DFT results

According to r²SCAN, CaY₃ (space group P-6m2, no. 187) has a basal-plane ρλ of 30.71 10⁻¹⁶ Ω m² and an out-of-plane (c-axis) ρλ product of 71.68 10⁻¹⁶ Ω m².